First-principles data

At the DFT (r2SCAN) level, MgTaTeO6 (No. 163) shows an O quadrupolar coupling constant CQ (absolute value) of 5.37 MHz and a highest ν_NQR(O) of 1.54 MHz.
According to DFT (r2SCAN), ordered Ba0.5Ca0.5Ag5 (No. 47) has an Ag–Ag nearest-neighbor distance of 2.79 Å, a nearest-neighbour Ca–Ag distance of 3.15 Å and a nearest-neighbour Ba–Ag distance of 3.36 Å.
According to DFT (r2SCAN), YBi2F11 (Ibam) has an imaginary part of the interband dielectric function at 3 eV of 0.64 and an imaginary part of the interband dielectric function at 5 eV of 0.75.
According to HSE03, a (110)-oriented surface of PdTl2F6 (No. 225) (6.0 Å thick film) has a surface ionization potential (IP) of 8.26 eV.
According to HSE03, ScPtGe (No. 62) has a theoretical VBM–CBM gap of 0.00 eV.
According to r2SCAN+rVV10, CsSbBr6 (No. 12) has a me* of 0.51 m0.
At the DD-RSH-CAM level, a Ru atom occupying a Zn lattice site in chalcopyrite ZnSiP2 (No. 122) (10% Ru doping) (remark: doubtful) shows a theoretical largest gap near EF of 1.056 eV. Experiment gives undoped ZnSiP2 (chalcopyrite, I-42d) a band gap of 2.07 eV (298 K, pseudodirect, possibly indirect).
At the DFT (r2SCAN) level, NbPt9Al2 (No. 123) shows a ΔHf of -0.74 eV atom⁻¹.